Simulation summary

## lithium hexathiohypodiphosphate [P-3m1], Cl_S center, 6i position, fractional coordinates 0.23, 0.77, 0.24
DD-RSH-CAM results
ε(0/+) − Ev: 2.31 eV
Ec − ε(0/+): 2.11 eV
ε(−/0) − Ev: 2.33 eV
Ec − ε(−/0): 2.09 eV

## La3RuON4 [P4/mbm]
r2SCAN+rVV10 results
remark: the magnetic order is undecided
magnetization M: 0.00 Bohr magnetons per atom

## ZrTiRu [Cmcm]
DFT-r2SCAN results
reflectance at 450 nm: 55 %
reflectance at 550 nm: 55 %
reflectance at 633 nm: 58 %
reflectance at 650 nm: 59 %

## rhombohedral InGaZnO4(11-20) with an orthorhombic Si2N2O(110) overlayer
r2SCAN+rVV10 results
W_sep: 2.13 J/m²
shortest interfacial contact distance: 1.62 angstrom
interface dipole potential: 1.44 eV